Simulation summary

r2SCAN+rVV10 run on CaMg5Bi4 (#164) finished: adhesion energy per unit area on Mg(0001) calculated with r2SCAN+rVV10 = 0.58 J/m², Mg(0001) interface energy σ_int from r2SCAN+rVV10 = 0.56 J/m², wetting ratio with the magnesium (0001) surface calculated using r2SCAN with the rVV10 van der Waals correction = 0.412